First-principles data

* PdSn (No. 194): SOGGA unit-cell volume 78.07 Å³, number of formula units Z 2